* SnSi3Ge3C (space group Cm): r2SCAN average volume per atom 19.6 Å³/atom